Simulation summary

orthorhombic Sr2Au3As (Imm2, #44) | DFT-r2SCAN | unit cell volume (Z = 2) 301.2 Å³
ScPbPI2 (P-6m2) | rVV10 | conventional cell volume 194.0 Å³ | number of atoms in the cell 5 | volume per atom 38.80 Å³